Computed values

Formula & Space group & Case & Theory & Remark & Result \\
\hline
L10 NiPt & P4/mmm, tetragonal & Pt-site Cd (Cd_Pt), 25% Cd & vdW-DF-cx+SOC & doubtful & electronic density of states near the Fermi level (within about 0.4 eV) 1.311 states/eV per atom; total spin magnetic moment of the cell 1.536 μ_B; highest spin magnetic moment among all atomic sites 0.294 μ_B \\
ordered Hg0.5Cd0.5Te & R3m, rhombohedral & neutral Hg vacancy (V_Hg), Hg-rich & r²SCAN+rVV10 & - & unrelaxed defect formation energy 2.00 eV; net moment change 0.0 μ_B \\
IrGe(101) [Pnma] deposited on BeO(10-10) [P63mc] & - & - & r²SCAN+rVV10 & - & minimum distance across the interface d_min 2.00 Å; interfacial dipole 1.03 eV \\
LaBiO3 & R-3, rhombohedral & at 2 GPa & DFT (PBEsol) & - & lowest Γ-point phonon frequency excluding acoustic modes (imaginary reported as negative) 102.8 cm-1; orientationally averaged electronic relative permittivity ε_r,∞ 5.621; long-wavelength index of refraction (isotropic average) 2.371; n_e − n_o -0.082 \\